crystal, symmetry, functional, remark, result
Ca3LaBi3, No. 161, r²SCAN+rVV10, -, total magnetic moment 0.00 μB/formula unit
CaMgV4O10, No. 38, DFT-r2SCAN, another spin order may be lower, magnetic moment 4.0 μB per formula unit